| Compound | Symmetry | Functional | Volume [Å³ per atom] |
|---|---|---|---|
| Lu2Mn3Si5 | P4/mnc | r²SCAN | 15 |
| monoclinic Tl$_{2}$PbPuBr$_{8}$ | P2/m, No. 10 | r²SCAN+rVV10 | 37 |